First-principles data

crystal & symmetry & method & result \\
\hline
In1 Ni1 Pt2 & I4/mmm & r²SCAN & average net Bader charge per Pt atom -0.65 e; average net Bader charge per Ni atom 0.32 e; average net Bader charge per In atom 0.98 e \\
Al1 Ca2 & C2/m & r²SCAN & average net Bader charge per Ca atom 0.90 e; average net Bader charge per Al atom -1.80 e \\
ordered CuAlSe1.5S0.5 & C2 & r²SCAN & average net Bader charge per Cu atom 0.45 e; average net Bader charge per Al atom 2.24 e; average net Bader charge per Se atom -1.32 e; average net Bader charge per S atom -1.42 e \\
NiMn2O4 (nickel manganite) & Fdd2 & r²SCAN+U & average net Bader charge per Ni atom 1.35 e; average net Bader charge per Mn atom 1.80 e; average net Bader charge per O atom -1.24 e \\
C5H4O2 & Pna21 & r²SCAN+rVV10 & average net Bader charge per C atom 0.39 e; average net Bader charge per H atom 0.11 e; average net Bader charge per O atom -1.20 e \\
C15H16N4O2 & P-1 & r²SCAN+rVV10 & average net Bader charge per C atom 0.28 e; average net Bader charge per H atom 0.22 e; average net Bader charge per O atom -1.24 e; average net Bader charge per N atom -1.31 e \\
Ca7 Mn7 O23 Sr1 Ti1 & P1 & r²SCAN+U & average net Bader charge per Sr atom 1.59 e; average net Bader charge per Ca atom 1.60 e; average net Bader charge per Mn atom 1.94 e; average net Bader charge per Ti atom 2.26 e; average net Bader charge per O atom -1.25 e \\
Br3 F3 N3 P3 & Cmc21 & r²SCAN+rVV10 & average net Bader charge per P atom 3.28 e; average net Bader charge per N atom -2.13 e; average net Bader charge per Br atom -0.32 e; average net Bader charge per F atom -0.83 e \\
Ce2 O9 Si1 Ti2 & C2/m & r²SCAN+U & average net Bader charge per Ce atom 2.23 e; average net Bader charge per Ti atom 2.38 e; average net Bader charge per Si atom 3.31 e; average net Bader charge per O atom -1.39 e \\
C16H36Cu2F12N6O4P2 & P-1 & r²SCAN+rVV10 & average net Bader charge per F atom -0.83 e \\
H3 Pt1 Sr1 & C2/c & r²SCAN & average net Bader charge per Sr atom 1.53 e; average net Bader charge per Pt atom -0.41 e; average net Bader charge per H atom -0.38 e \\
Co2 Fe1 Pt1 & I-4m2 & r²SCAN & average net Bader charge per Fe atom 0.60 e; average net Bader charge per Co atom 0.23 e; average net Bader charge per Pt atom -1.05 e \\